DFT results

| compound | space group | case | functional | cubic force at classical thermal amplitudes (% of harmonic) |
|---|---|---|---|---|
| monoclinic Tm(SO4)(OH) | P21/c | at 600 K | r²SCAN | 19 |